According to vdW-DF3-opt2, AlPd$_3$ [No. 127] has an electronic density of states near the Fermi level (within about 0.4 eV) of 0.616 states/eV per atom.